DFT results

With PET-OMAD-S (machine-learned potential), we obtain for SnGa₂Pd₃Sr₃ [Amm2] a bulk modulus of 62 GPa.
Calculations on Cu₂NdGe₂ [I4/mmm] with r²SCAN yield a bulk modulus of 107 GPa.
With r²SCAN, we obtain for GaMgLa₆ [I4/mmm] a bulk modulus of 31 GPa.
With r²SCAN, we obtain for Cu₃Ba₂O₄Cl₂ [I4/mmm] a bulk modulus of 57 GPa.
Calculations on PbSb2O6-type SrSb2O6 [P-31m] with r²SCAN yield a bulk modulus of 102 GPa.
Calculations on Ag2GaAlS4 [I-4] with r²SCAN yield a bulk modulus of 69 GPa.
Calculations on Mg2Cd2HgTe5 [Imm2] with MACE-MPA-0 (machine-learned potential) yield a bulk modulus of 34 GPa.
Calculations on RhNi₄Co₃ [C2/m] with r²SCAN yield a bulk modulus of 224 GPa.
Calculations on Na₂Te₄O₉ [P1̄] with r²SCAN yield a bulk modulus of 31 GPa.
With r2SCAN+U, we obtain for Cs2V5O13 [I4mm] a bulk modulus of 19 GPa.
Calculations on Hf3Ni2Ru [P4/mmm] with r²SCAN yield a bulk modulus of 175 GPa.
Calculations on CoYC [P4₂/mmc] with PBEsol yield a bulk modulus of 151 GPa.